Calculated properties

compound & space group & method & volume of the unit cell (Z = 2) [Å³] \\
\hline
Cu2SiS3 & Imm2 & HSE06 & 213.7 \\